Within hybrid DFT (HSE06), tetragonal LaPdBi₂ (No. 129) is found to have a unit cell volume (Z = 2) of 218.1 Å³. Within DFT (r2SCAN), tetragonal HfZrN₂ (No. 123) is found to have a unit cell volume of 47.09 Å³ and a number of formula units Z of 1.